{"formula": "Nb₃BaO₈", "sg": "P2₁/m", "xc": "PBEsol", "mean distance from the Nb site to its first shell of neighbours [Å]": 1.862}